First-principles data

Y2ZnGa3 (space group Fmmm) by DFT (r2SCAN) → volume of the unit cell (Z = 8) 969.6 Å³